[r2SCAN] Ti8ON3 (space group C2/m): resistivity–mean free path product along the worst axis = 14.9 ×10⁻¹⁶ Ω m²
[r2SCAN+rVV10] RbCeGaS4 (space group P21/m): band center ε_4s − E_VBM of occupied Ga states = -7.93 eV, number of electrons in occupied 4p states per Ga atom = 1.7, number of electrons in occupied 3p states per S atom = 4.6, band center ε_3p − E_VBM of occupied S states = -2.06 eV